According to r2SCAN+rVV10, Cs2ZrI4Cl2 [C2/m] has a quadrupole coupling size (Zr) of 40.1 MHz, a highest NQR line (Zr) of 12.0 MHz, a field gradient Vzz (I) of 23.4 ×10²¹ V/m², a field gradient's asymmetry (I) of 0.33, a quadrupole coupling size (I) of 388 MHz and a highest NQR line (I) of 114 MHz.
According to r2SCAN meta-GGA, monoclinic Au4InGaBi2 [P2/m, No. 10] has a quadrupole coupling size (Ga) of 29.4 MHz and a highest NQR line (Ga) of 14.7 MHz.
At the r2SCAN meta-GGA level, BaCa2Zn2Ge2 [R-3m] shows a quadrupole coupling size (Ca) of 1.62 MHz, a highest NQR line (Ca) of 0.348 MHz, a field gradient Vzz (Zn) of 3.73 ×10²¹ V/m², a field gradient's asymmetry (Zn) of 0.00, a quadrupole coupling size (Zn) of 11.0 MHz and a highest NQR line (Zn) of 3.30 MHz.
According to r2SCAN+rVV10, orthorhombic InAlS3 [Cmc21, No. 36] has a quadrupole coupling size (Al) of 3.04 MHz and a highest NQR line (Al) of 0.902 MHz.
According to r2SCAN meta-GGA, triclinic BaHg2TcF8 [P-1, No. 2] has a quadrupole coupling size (Tc) of 21.3 MHz and a highest NQR line (Tc) of 3.46 MHz.
According to r2SCAN meta-GGA, tetragonal ScCoIrSi2 [I-4m2, No. 119] has a quadrupole coupling size (Co) of 21.5 MHz, a highest NQR line (Co) of 4.62 MHz and a field gradient Vzz (Si) of -0.87 ×10²¹ V/m².
According to r2SCAN meta-GGA, monoclinic NaCuSnS3 [P21/m, No. 11] has a quadrupole coupling size (Cu) of 11.6 MHz, a highest NQR line (Cu) of 5.79 MHz, a field gradient Vzz (Sn) of 4.57 ×10²¹ V/m² and a field gradient's asymmetry (Sn) of 0.92.
At the r2SCAN meta-GGA level, tetragonal Sc2MnAg [P4/mmm, No. 123] shows a quadrupole coupling size (Mn) of 20.5 MHz, a highest NQR line (Mn) of 6.14 MHz, a field gradient Vzz (Ag) of -6.29 ×10²¹ V/m² and a field gradient's asymmetry (Ag) of 0.00.
According to r2SCAN meta-GGA, SrNbTeO6 [P-31c] has a quadrupole coupling size (O) of 4.93 MHz and a highest NQR line (O) of 1.46 MHz.
According to r2SCAN+U+rVV10, NiCoCl4 [P2/m] has a quadrupole coupling size (Co) of 94.7 MHz and a highest NQR line (Co) of 20.2 MHz.
At the r2SCAN meta-GGA level, ullmannite-type NiSbSe shows a quadrupole coupling size (Sb) of 395 MHz, a highest NQR line (Sb) of 118 MHz, a field gradient Vzz (Se) of 6.73 ×10²¹ V/m² and a field gradient's asymmetry (Se) of 0.00.
According to r2SCAN+U, tetragonal BaGdNiFeO5 [P4mm, No. 99] has a quadrupole coupling size (Gd) of 67.2 MHz, a highest NQR line (Gd) of 33.6 MHz, a field gradient Vzz (Ni) of 11.0 ×10²¹ V/m², a field gradient's asymmetry (Ni) of 0.03, a quadrupole coupling size (Ni) of 43.2 MHz and a highest NQR line (Ni) of 21.6 MHz.